Simulation summary

r2SCAN meta-GGA predicts that the (010) face of Sc₆As₅Te (C2/m, monoclinic) (top layer Sc₂AsTe, then 2 As) has a work function of 3.68 eV. r2SCAN meta-GGA predicts that the (010) surface of PtP2O6 (Pmna) (ending in half a plane of Pt over 2 O) has a work function of 7.80 eV.